Simulation summary

DFT-PBE predicts that Rb2LiCuBr4 (Fddd) has a total spin moment of 0.00 μB/formula unit. r2SCAN+rVV10 predicts that Sn2GeAs4 (I-4) has a magnetic moment of 0.00 μB per formula unit. r2SCAN+rVV10 predicts that hexagonal elpasolite Cs2NaGaF6 has a magnetic moment per formula unit of 0.00 μB. DFT-r2SCAN predicts that Al4Ge2SiBS4 (P3m1) has a total magnetic moment per formula unit of 0.00 μB. DFT-r2SCAN gives MgMn4Ge3 (Pnma) a magnetic moment of 6.81 μB/formula unit. r2SCAN+rVV10 predicts that Ta3NbCo8 (R3m) (remark: another spin order may be lower) has a magnetic moment of 12.54 μB/formula unit. DFT-HSE06 predicts that half-Heusler TbPtSb (remark: other calculations of this phase find no net moment) has a total magnetic moment of 6.0 μB per formula unit. r2SCAN+U gives Mn2Te3O8 (C2/c) a net magnetisation per formula unit of 0.00 μB. DFT-PBE predicts that CoPtNi4Cu2 (P3m1) (remark: another spin order may be lower) has a net magnetisation per formula unit of 4.34 μB. r2SCAN+U predicts that FeTi2VO7 (P-1) (remark: the magnetic order is undecided) has a total magnetic moment of 0.00 μB/formula unit. r2SCAN+rVV10 predicts that RbY2SbS5 (P21/c) has a magnetic moment of 0.00 μB per formula unit. DFT-r2SCAN gives Hf8Ti20Nb4CuC20S16 (P3m1) a magnetic moment of 0.00 μB/formula unit. r2SCAN+U gives BaV2F7 (P21/c) a net magnetic moment of 5.0 μB per formula unit. DFT-r2SCAN predicts that NbMoC (Fdd2) has a total spin moment of 0.00 μB per formula unit. DFT-r2SCAN predicts that ThPt2B2C (I4/mmm) has a magnetic moment of 0.00 μB per formula unit. r2SCAN+rVV10 predicts that Ra2DyBiO6 (Fm-3m) (remark: 4f moments left out) has a total spin moment per formula unit of 0.00 μB. DFT-HSE06 predicts that VReO6 (C2) has a total spin moment of 0.00 μB/formula unit. DFT-r2SCAN predicts that Ti10Ge5N18 (Cm) has a total magnetic moment of 0.00 μB/formula unit. DFT-PBEsol gives Sr2IrRuFe2Si4 (C222) a magnetic moment of 0.44 μB/formula unit. DFT (LDA) gives NdFeO3 (Pnma) (remark: 4f moments left out) a net magnetisation per formula unit of 2.59 μB. DFT-r2SCAN predicts that Ni2NbGe (Fm-3m) has a net moment of 0.00 μB/formula unit. HSE06+D3 gives wurtzite ZnS a M_tot of 0.00 μB per formula unit. DFT-r2SCAN gives MnAgCuAl (F-43m) (remark: another spin order may be lower) a net moment of 3.94 μB/formula unit. r2SCAN+U gives K2VBr4 (Cmmm) (remark: the magnetic order is undecided) a magnetic moment of 3.00 μB per formula unit. DFT-r2SCAN gives LiTa3O8 (C2/c) a net magnetisation per formula unit of 0.00 μB. r2SCANh predicts that RbGaH3 (P21/c) has a total spin moment of 0.00 μB per formula unit. r2SCAN+rVV10 gives GeNb3S6 (P63/mcm) a net moment of 0.00 μB/formula unit. DFT-r2SCAN gives W4As3S8 (P-3) a M_tot of 0.00 μB per formula unit. r2SCAN+rVV10 gives Tl2Al2W3MoO16 (P3m1) a total spin moment of 0.00 μB/formula unit. r2SCAN+rVV10 predicts that HgBeS2 (I-42d) has a total spin moment of 0.00 μB/formula unit. DFT-r2SCAN gives BaY2SnSe6 (Ima2) a total magnetic moment per formula unit of 0.00 μB. DFT-r2SCAN predicts that FeCoIn (P63/mmc) (remark: another spin order may be lower) has a total spin moment per formula unit of 4.17 μB.